Computed values

## strontium metasilicate [R-3m]
r²SCAN results
cell volume V (hexagonal axes): 480.6 Å³
number of atoms in the cell: 45
volume per atom: 10.68 Å³

## La2Rh3Ge [R-3m]
GGA-PBEsol results
cell volume V (hexagonal axes, 18 atoms): 330.8 Å³
volume per atom: 18.38 Å³

## Cu12SbSn3 [Pmm2]
GGA-PBE results
cell volume V: 236.4 Å³
number of atoms in the cell: 16

## MgSrZn2 [Amm2]
WC results
cell volume V (Z = 2): 187.9 Å³

## Ba5Sb4 [Cmce]
r2SCAN+rVV10 results
cell volume V (36 atoms): 1466 Å³
volume per atom: 40.73 Å³

## rock-salt CaS [Fm-3m]
GGA-PBEsol results
cell volume V: 179.6 Å³
number of formula units Z: 4

## ordered Sn0.25Si0.75 [P-4m2]
PET-OMAD-S (machine-learned potential) results
cell volume V (4 atoms): 92.77 Å³

## PtRh [P4/mmm]
PET-OMAD-S (machine-learned potential) results
cell volume V (Z = 1): 28.38 Å³

## Cd3K6O [C2/m]
HSE results
cell volume V: 811.1 Å³
number of formula units Z: 2

## MnNb3Ta2 [R-3m]
MACE-MPA-0 (machine-learned potential) results
cell volume V (hexagonal axes): 313.9 Å³
number of formula units Z: 3

## CoSi64 [P-43m]
r²SCAN results
cell volume V (Z = 1): 1290 Å³

## HgTl6 [R-3]
r2SCAN+rVV10 results
cell volume V (hexagonal axes): 595.8 Å³
number of atoms in the cell: 21
volume per atom: 28.37 Å³

## A15 PtTi3
EAM (force field) results
cell volume V: 137.4 Å³
number of formula units Z: 2
volume per atom: 17.18 Å³

## LiGaCl4 [I-4]
WC results
cell volume V (Z = 2): 321.7 Å³

## Pb4HfZrTi2O12 [I4mm]
SevenNet-l3i5 (machine-learned potential) results
cell volume V: 565.8 Å³
number of formula units Z: 2
volume per atom: 14.15 Å³

## Cd3SnSeTe3 [P4/mmm]
HSEsol results
cell volume V (8 atoms): 214.3 Å³